First-principles data

## tetragonal Mg3Pd12Te (P4/mmm)
r²SCAN results
partial DOS of Pd 4d states at EF per eV and Pd atom: 0.95
partial DOS of Te 5s states at EF per eV and Te atom: 0.033
partial DOS of Te 5p states at EF per eV and Te atom: 0.71

## trigonal ScMgPd2Ga2 (P-3m1)
r²SCAN results
partial DOS of Sc 3d states at EF per eV and Sc atom: 0.83
partial DOS of Pd 4d states at EF per eV and Pd atom: 0.21
partial DOS of Ga 4s states at EF per eV and Ga atom: 0.049
partial DOS of Ga 4p states at EF per eV and Ga atom: 0.53